tetragonal AgInS2(103) covered by tetragonal CuGaTe2(103) was studied in r²SCAN+rVV10 with HSE06 band edges (remark: not checked against measurements), where its VBO (CuGaTe2 relative to AgInS2) equals 1.03 eV and its CBO (CuGaTe2 relative to AgInS2) equals 0.78 eV.
antifluorite Na2O(110) covered by cubic InSb(110) was studied in r²SCAN+rVV10 with HSE06 band edges, where its VBO (InSb relative to Na2O) equals 2.04 eV and its CBO (InSb relative to Na2O) equals -1.47 eV.
cubic SrTiO3(100) covered by rhombohedral CdCN2(01-12) was studied in r²SCAN+rVV10 with HSE06 band edges, where its VBO (CdCN2 relative to SrTiO3) equals 1.16 eV and its CBO (CdCN2 relative to SrTiO3) equals 1.42 eV.
cubic YN(100) covered by cubic ZrO2(110) was studied in r²SCAN+rVV10 with HSE06 band edges, where its VBO (ZrO2 relative to YN) equals -2.32 eV and its CBO (ZrO2 relative to YN) equals 1.61 eV.
α-SeO2(100) covered by rhombohedral CaPdF6(01-12) was studied in r²SCAN+rVV10 with HSE06 band edges, where its VBO (CaPdF6 relative to SeO2) equals -0.932 eV and its CBO (CaPdF6 relative to SeO2) equals -1.51 eV.
Within r²SCAN+rVV10 with HSE06 band edges, P-4m2 AlInAs2(100) [zincblende (110)] on Pnma LaLuO3(001), fit 2 is found to have a VBO (AlInAs2 relative to LaLuO3) of 2.68 eV and a CBO (AlInAs2 relative to LaLuO3) of -2.48 eV.
Within r²SCAN+rVV10 with HSE06 band edges, palmierite-type Sr3V2O8(0001) covered by cubic NaCl(110), lattice match 2 is found to have a VBO (NaCl relative to Sr3V2O8) of -0.208 eV and a CBO (NaCl relative to Sr3V2O8) of 1.24 eV.
Within r²SCAN+rVV10 with HSE06 band edges, rock-salt MgO(100) covered by rhombohedral GeTe(11-20) is found to have a VBO (GeTe relative to MgO) of 1.71 eV and a CBO (GeTe relative to MgO) of -4.28 eV.
Within HSE06 hybrid DFT, cubic CuBr(100) covered by cubic CdS(100), lattice match 2 (remark: not checked against measurements) is found to have a VBO (CdS relative to CuBr) of -1.58 eV and a CBO (CdS relative to CuBr) of -1.65 eV.
tetragonal NiF2(101) covered by trigonal SrSb2O6(11-20) was studied in r²SCAN+rVV10 with HSE06 band edges, where its VBO (SrSb2O6 relative to NiF2) equals -0.972 eV and its CBO (SrSb2O6 relative to NiF2) equals -2.11 eV.
Pm-3m KMgF3(110) on R-3m Sr2NBr(10-14) was studied in r²SCAN+rVV10 with HSE06 band edges, where its VBO (KMgF3 relative to Sr2NBr) equals -6.68 eV and its CBO (KMgF3 relative to Sr2NBr) equals 0.236 eV.
Within r²SCAN+rVV10 with HSE06 band edges, Fm-3m Li2Se(111) on P63/mmc GaS(0001) is found to have a VBO (Li2Se relative to GaS) of 1.39 eV and a CBO (Li2Se relative to GaS) of 2.79 eV.
Within r²SCAN+rVV10 with HSE06 band edges, orthorhombic Si2N2O(110) covered by cubic HfO2(110) is found to have a VBO (HfO2 relative to Si2N2O) of -0.20 eV and a CBO (HfO2 relative to Si2N2O) of -1.42 eV.
Within r²SCAN+rVV10 with HSE06 band edges, tetragonal MgSiAs2(110) covered by tetragonal CdGeAs2(110) (remark: this method missed its lab check) is found to have a VBO (CdGeAs2 relative to MgSiAs2) of 0.62 eV and a CBO (CdGeAs2 relative to MgSiAs2) of -0.69 eV.
Within r²SCAN+rVV10 with HSE06 band edges, cubic BaSnO3(110) covered by trigonal Mg3Nb6O11(11-20), lattice match 2 is found to have a VBO (Mg3Nb6O11 relative to BaSnO3) of 2.84 eV and a CBO (Mg3Nb6O11 relative to BaSnO3) of 1.44 eV.
Within r²SCAN+rVV10 with HSE06 band edges, I4/mmm Ca4P2O(001) on F-43m InP(110) is found to have a VBO (Ca4P2O relative to InP) of -0.0608 eV and a CBO (Ca4P2O relative to InP) of 0.593 eV.
Within r²SCAN+rVV10, tetragonal CuGaS2(110) covered by cubic BeSe(110) is found to have a VBO (BeSe relative to CuGaS2) of -0.82 eV.
trigonal MgAl2C2(0001) covered by rhombohedral Al4C3(0001) was studied in r²SCAN+rVV10 with HSE06 band edges, where its VBO (Al4C3 relative to MgAl2C2) equals -0.819 eV and its CBO (Al4C3 relative to MgAl2C2) equals -1.20 eV.
Within r²SCAN+rVV10 with HSE06 band edges, P-3m1 CaMg2Sb2(10-11) on Pn-3m SiC2N4(111), fit 2 is found to have a VBO (CaMg2Sb2 relative to SiC2N4) of 2.84 eV and a CBO (CaMg2Sb2 relative to SiC2N4) of -1.55 eV.
orthorhombic AgCu2PS4(010) covered by orthorhombic MgTi2O5(001) was studied in r²SCAN+rVV10 with HSE06 band edges, where its VBO (MgTi2O5 relative to AgCu2PS4) equals -0.78 eV and its CBO (MgTi2O5 relative to AgCu2PS4) equals 1.18 eV.
Within r²SCAN+rVV10 with HSE06 band edges, triclinic In4Sn3O12(001) covered by rhombohedral AlF3(0001) is found to have a VBO (AlF3 relative to In4Sn3O12) of -2.90 eV and a CBO (AlF3 relative to In4Sn3O12) of 5.07 eV.
chalcopyrite CuAlTe2(110) covered by cubic CuI(110), lattice match 2 was studied in r²SCAN+rVV10 with HSE06 band edges (remark: this method missed its lab check), where its VBO (CuI relative to CuAlTe2) equals -0.09 eV and its CBO (CuI relative to CuAlTe2) equals 0.36 eV.
I-42d CuAlTe2(103) on I-42d AgGaSe2(103) was studied in r²SCAN+rVV10 (remark: not checked against measurements), where its VBO (CuAlTe2 relative to AgGaSe2) equals 0.68 eV and its CBO (CuAlTe2 relative to AgGaSe2) equals 1.43 eV.
Within r²SCAN+rVV10 with HSE06 band edges, hexagonal K3P(10-10) covered by tetragonal Cu2ZnGeSe4(103) is found to have a VBO (Cu2ZnGeSe4 relative to K3P) of -0.494 eV and a CBO (Cu2ZnGeSe4 relative to K3P) of -0.571 eV.